[GGA-PBEsol] Li9Cu5Si5 [I-4], wavelength: 532, thickness: 10: difference in %R between polarizations (λ = 532 nm) = 1 points